RbHI2 in I4/mcm | DFT (r2SCAN) | calculated E_gap 4.24 eV